First-principles data

Crystal; Space group; Method; Remark; Result
tetragonal TiW2Al2; P4/mbm; r2SCAN; -; "volume of the conventional unit cell (Z = 2) 153.9 Å³; volume per atom 15.39 Å³"
orthorhombic ScGa2N3; Immm; TM; -; "volume of the conventional unit cell 122.7 Å³; number of formula units Z 2"
tetragonal GdAgSe2; I4_1md; r2SCAN; -; "volume of the conventional unit cell 402.7 Å³; number of atoms in the cell 16; volume per atom 25.17 Å³"
trigonal InGaSb2; P3m1; revTPSS; -; "volume of the conventional unit cell 127.3 Å³; number of formula units Z 1"
trigonal Ba2ThN2; P-3m1; vdW-DF-cx; -; "volume of the conventional unit cell (Z = 1) 126.9 Å³; volume per atom 25.38 Å³"
monoclinic HfMo3N4; P2/m; PBE; -; "volume of the conventional unit cell 84.23 Å³; number of formula units Z 1"
monoclinic MgCd2ZnS4; Cm; PET-OMAD-S+D3(BJ) (machine-learned potential); -; "volume of the conventional unit cell 353.4 Å³; number of formula units Z 2; volume per atom 22.09 Å³"
trigonal SnGeSSe3; P3m1; revPBE+D3(BJ); doubtful: it relaxed to a cell whose proportions differ from the given one's by over 8%; "volume of the conventional unit cell 135.0 Å³; number of formula units Z 1; volume per atom 22.50 Å³"
MgBeZn2Te4; Pm; PET-MAD-S 1.6 (machine-learned potential); -; volume of the conventional unit cell (Z = 1) 225.2 Å³
tetragonal Cs4PdAu2; I-42d; PBE; -; volume of the conventional unit cell (Z = 4) 1302 Å³
cubic CaMg; Pm-3m; r2SCAN; doubtful; "volume of the conventional unit cell (Z = 1) 62.65 Å³; volume per atom 31.33 Å³"
cubic Sr2InNbO6; Fm-3m; PBEsol; -; "volume of the conventional unit cell 540.4 Å³; number of formula units Z 4"
trigonal Ni3Bi2Sb2; P-3m1; r2SCAN; -; "volume of the conventional unit cell 143.8 Å³; number of formula units Z 1"
tetragonal BaSc2Ag3; P4/mmm; PET-OMat-S (machine-learned potential); -; volume of the conventional unit cell (Z = 1) 145.0 Å³
ScMoO4; Pbcn; r2SCAN0; -; volume of the conventional unit cell (24 atoms) 271.7 Å³
orthorhombic MgWO4; Cmcm; r2SCAN; -; "volume of the conventional unit cell 316.4 Å³; number of atoms in the cell 24"
trigonal Hg4SSeTe2; P3m1; LDA; -; "volume of the conventional unit cell (8 atoms) 237.5 Å³; volume per atom 29.69 Å³"
IrCu; P4/nmm; r2SCAN; -; "volume of the conventional unit cell 51.84 Å³; number of formula units Z 2"
tetragonal Ba2BrF2; P4/nmm; optB86b-vdW; -; "volume of the conventional unit cell 283.4 Å³; number of atoms in the cell 10; volume per atom 28.34 Å³"
tetragonal Mo2IrSi3; P4/mmm; PET-OMat-S (machine-learned potential); -; "volume of the conventional unit cell 82.80 Å³; number of atoms in the cell 6; volume per atom 13.80 Å³"
tetragonal Hf5Mg; P4/mmm; MS2; -; volume of the conventional unit cell (6 atoms) 130.3 Å³
monoclinic MgPd2Ag6; C2/m; PBEsol; -; volume of the conventional unit cell (18 atoms) 290.2 Å³
tetragonal BaZrIn6; P4/mmm; PET-OMat-S (machine-learned potential); -; volume of the conventional unit cell (8 atoms) 216.5 Å³
hexagonal HfWSi; P-62m; r2SCAN; -; volume of the conventional unit cell (Z = 3) 147.4 Å³